First-principles data

- Ni3MnO4 [I4/mmm]: r²SCAN+U unit cell volume (16 atoms) 153.4 Å³, volume per atom 9.590 Å³
- Y2CoRu3P4 [C222]: PBEsol unit cell volume (20 atoms) 295.4 Å³, volume per atom 14.77 Å³
- TcSi23O48 [C2]: PBE0 unit cell volume 1918 Å³, number of formula units Z 2, volume per atom 13.32 Å³
- Ti3C2Si MAX phase: PBEsol unit cell volume (Z = 2) 140.9 Å³
- PbGe2Si5 [R3m]: SevenNet-l3i5 (machine-learned potential) unit cell volume (hexagonal axes) 573.6 Å³, number of formula units Z 3, volume per atom 23.90 Å³
- TaRh2B4 [Immm]: PBEsol unit cell volume (14 atoms) 131.0 Å³
- YNi3Si2 [P6/mmm]: MACE-MPA-0 (machine-learned potential) unit cell volume (6 atoms) 84.49 Å³
- NbPdZn2 [P4/mmm]: OFR2 (remark: doubtful: it relaxed to a cell whose proportions differ from the given one's by over 8%) unit cell volume 58.89 Å³, number of formula units Z 1, volume per atom 14.72 Å³